DFT results

We ran HSE06 on Cs2RbGa9 (space group I-4m2) and found that its calculated bandgap is 0.5 eV.